compound; symmetry; functional; result
NpCd2Na3S6; C2/m; r2SCAN meta-GGA; "electron density of states mass 6.1 m_e; effective density of conduction states at 300 K 3.8e+20 per cm³; distance to the next conduction band of its spin 0.01 eV; hole mass 3.8 m_e; hole density of states mass 5.1 m_e; effective density of valence states at 300 K 2.9e+20 per cm³"
NiPtGeO6; Cm; G0W0+BSE; energy of the lowest bright exciton 2.380 eV